First-principles data

rhombohedral NiO3Ti [R3c] / r²SCAN+U / compression modulus 198 GPa
NbNi4IrCuTe2 [C2/m] / r2SCAN / compression modulus 112 GPa
cubic NbNi4Pd [F-43m] / r2SCAN / compression modulus 232 GPa
triclinic O7Si2V2 [P-1] / r²SCAN+U / compression modulus 175 GPa